Calculations on LiSbTe2 (R-3m) with LDA yield a unit cell volume (hexagonal axes, Z = 3) of 325.2 Å³ and a volume per atom of 27.10 Å³.